We ran r²SCAN on AgMnCr4Se8 (F-43m) and found that its vibrational entropy (50 K) is 50 J/(mol K), its vibrational entropy (100 K) is 161 J/(mol K), its vibrational entropy (200 K) is 349 J/(mol K), its vibrational entropy (298 K) is 476 J/(mol K), its vibrational entropy (600 K) is 713 J/(mol K) and its vibrational entropy (1000 K) is 889 J/(mol K).

When strontium gold neptunium sulfide (Sr2AuNpS5) (Cmc21, #36) is calculated with r²SCAN, the energy above hull is 77 meV/atom, the cohesive energy is 4.59 eV/atom, the states at Fermi level is 0.23 per eV per atom, the unenhanced Sommerfeld coefficient is 4.95 mJ/(mol K²), the density is 5.88 g/cm³ and the formation energy with spin-orbit coupling is -1.648 eV/atom.

We ran r²SCAN on MgUB2O7 (Pbcm, #57) and found that its isochoric heat capacity (50 K) is 31 J/(mol K), its isochoric heat capacity (100 K) is 77 J/(mol K), its isochoric heat capacity (200 K) is 140 J/(mol K), its isochoric heat capacity (298 K) is 177 J/(mol K), its isochoric heat capacity (600 K) is 233 J/(mol K) and its isochoric heat capacity (1000 K) is 256 J/(mol K).

We ran r²SCAN on yttrium copper selenide (Y8CuSe7) (Fm-3m, #225) and found that its energy above hull is 4 meV/atom, its cohesive energy is 5.23 eV/atom, its states at Fermi level is 0.55 per eV per atom, its unenhanced Sommerfeld coefficient is 20.8 mJ/(mol K²) and its density is 5.73 g/cm³.

We ran r²SCAN on the Mg-Ag-Zn compound MgAg4Zn8 (Pmm2, #25) and found that its energy above hull is 76 meV/atom, its cohesive energy is 1.92 eV/atom, its states at Fermi level is 0.27 per eV per atom, its unenhanced Sommerfeld coefficient is 8.2 mJ/(mol K²) and its density is 7.74 g/cm³.

We ran r²SCAN on the Ba-Ag-In compound Ba6AgIn (I4/mmm, #139) and found that its energy above hull is 20 meV/atom, its cohesive energy is 2.41 eV/atom, its states at Fermi level is 0.41 per eV per atom, its unenhanced Sommerfeld coefficient is 7.84 mJ/(mol K²) and its density is 4.19 g/cm³.

When gallium aluminum sulfide (GaAlS3) (R3c, #161) is calculated with r²SCAN, the lowest optical phonon at the zone centre (negative if imaginary) is 107.2 cm⁻¹, the mean linear thermal expansion coefficient at 300 K is 9.768 10⁻⁶/K, the mean Grüneisen parameter at 300 K is 1.458, the heat capacity at constant pressure at 300 K is 111.20 J/(mol K) and the entropy at 298.15 K is 122.80 J/(mol K).

We ran PBEsol+DMFT on cobalt nitride (Co2N) (P42/mnm, #136) and found that its electronic heat capacity coefficient γ is 15.189 mJ/(mol K²).